r2SCAN meta-GGA run on Pt3Ir (space group P-6m2) finished: volume of the conventional unit cell = 60.45 Å³, number of formula units Z = 1
optB88-vdW run on Ag2ZnSnS4 (space group I-42m) finished: volume of the conventional unit cell = 382.7 Å³, number of atoms in the cell = 16, volume per atom = 23.92 Å³
DFT (PBEsol) run on LaCuGe3 (space group I4mm) finished: volume of the conventional unit cell (Z = 2) = 191.6 Å³, volume per atom = 19.16 Å³
optB88-vdW run on 2H-WTe2 finished: volume of the conventional unit cell = 161.6 Å³, number of formula units Z = 2
r2SCAN meta-GGA run on Be4SiN4 (space group P63mc) finished: volume of the conventional unit cell = 135.2 Å³, number of atoms in the cell = 18
r2SCAN meta-GGA run on AuBO2 (space group I-42d) finished: volume of the conventional unit cell (Z = 4) = 151.9 Å³, volume per atom = 9.496 Å³
r2SCAN meta-GGA run on TaTi3C2Si2 (space group Pmm2) finished: volume of the conventional unit cell (Z = 1) = 110.7 Å³
AM05 run on Hf3TaCN3 (space group Pm-3m) finished: volume of the conventional unit cell = 90.86 Å³, number of atoms in the cell = 8, volume per atom = 11.36 Å³
rSCAN run on Cd4ZnSe5 (space group I-4m2) finished: volume of the conventional unit cell = 550.8 Å³, number of formula units Z = 2, volume per atom = 27.54 Å³
PET-OMat-S (machine-learned potential) run on ScTiFe2 (space group P4/mmm) finished: volume of the conventional unit cell (4 atoms) = 55.88 Å³
PET-OMat-S (machine-learned potential) run on PtCoNi2B4 (space group Pm) finished: volume of the conventional unit cell = 69.75 Å³, number of formula units Z = 1
r2SCAN+rVV10 run on CeFe2P2 (space group I4/mmm) finished: volume of the conventional unit cell = 146.1 Å³, number of formula units Z = 2
r2SCAN meta-GGA run on TiV12N3 (space group P-1) finished: volume of the conventional unit cell = 192.3 Å³, number of formula units Z = 1
MACE-MPA-0 (machine-learned potential) run on MnIr3 (space group P63/mmc) (remark: not the ground state) finished: volume of the conventional unit cell (Z = 2) = 111.8 Å³
DFT (PBEsol) run on MnRhPtZn (space group F-43m) finished: volume of the conventional unit cell = 217.3 Å³, number of formula units Z = 4, volume per atom = 13.58 Å³
SG4 run on BaSe (space group P63mc) finished: volume of the conventional unit cell (Z = 4) = 331.9 Å³
HSE06 hybrid DFT run on scheelite-type BaMoO4 (space group I41/a) finished: volume of the conventional unit cell = 404.1 Å³, number of atoms in the cell = 24
BEEF-vdW run on SiBi4Se7 (space group P-3m1) finished: volume of the conventional unit cell (12 atoms) = 363.2 Å³, volume per atom = 30.26 Å³
r2SCAN meta-GGA run on EuIrSiN (space group P4/nmm) finished: volume of the conventional unit cell (8 atoms) = 129.4 Å³
PET-OMat-S (machine-learned potential) run on MnFe3Pd3Ni (space group Pmm2) finished: volume of the conventional unit cell (8 atoms) = 107.4 Å³, volume per atom = 13.43 Å³
r2SCAN+D3(BJ) run on SbAsOS2 (space group Cmc21) finished: volume of the conventional unit cell (Z = 4) = 426.5 Å³
r2SCAN+rVV10 run on pseudocubic Si3P4 (space group P-43m) finished: volume of the conventional unit cell = 130.1 Å³, number of atoms in the cell = 7
r2SCAN meta-GGA run on Nb12Ga6BC5 (space group P-31m) finished: volume of the conventional unit cell (24 atoms) = 349.1 Å³
r2SCAN meta-GGA run on Y2MgRh4As3 (space group P-4m2) finished: volume of the conventional unit cell (Z = 1) = 176.4 Å³